Q: What does r²SCAN give for BaPd2In2 (C2/m)?
A: The average Bader volume of Ba is 27.4 Å3, the average Bader volume of Pd is 24.4 Å3 and the average Bader volume of In is 25.0 Å3.

Task: estimate the r2SCAN+rVV10 shifted to the HSE06 gap result for orthorhombic TlRbSe₃ (Cmc2₁, #36).
Answer: refractive index na at 589 nm 3.50, refractive index at 589 nm for light polarized along b 2.69 and nc(589 nm) 3.21

Task: estimate the r²SCAN result for tetragonal Ru₅MnZr₂Si₂ (P4/mbm, #127).
Answer: V/N 15 Å³ per atom

Q: What does r²SCAN give for monoclinic GaLiAs₂O₇ (C2, #5)?
A: The calculated energy gap of the non-polar reference is 0.90 eV.

Q: What does LDA give for MgPbSnSe3 (P3m1) (remark: doubtful: the gap is so narrow that the bands may be crossed or inverted)?
A: The calculated Eg (direct) is 0.095 eV.

Q: What does r2SCAN+rVV10 give for BaYCuTeS2 (Cmcm)?
A: The per-atom electron population of the occupied Ba(5p) states is 6.0, the occupied Ba 5p band center relative to the valence band maximum is -13.51 eV, the per-atom electron population of the occupied Y(4d) states is 1.9, the per-atom electron population of the occupied Cu(3d) states is 9.8, the occupied Cu 3d band center relative to the valence band maximum is -2.29 eV and the per-atom electron population of the occupied Te(5s) states is 1.7.

Task: estimate the HSE06 with spin–orbit coupling result for electrons in Ba3CaBi2O9 (P-3m1).
Answer: S at carrier concentration 1e+18 cm⁻³ and T = 900 K -461 μV/K, S at carrier concentration 1e+19 cm⁻³ and T = 900 K -268 μV/K and S at carrier concentration 1e+20 cm⁻³ and T = 900 K -106 μV/K

Q: What does r2SCAN+U give for monoclinic WCoLaNaO₆ (P2₁, #4) (600 K)?
A: The cubic-to-harmonic force ratio in percent at classical thermal displacements is 22, the four-phonon scattering as a percentage of all scattering of heat-carrying phonons is 11 and the coherence contribution to lattice thermal conductivity in percent is 36.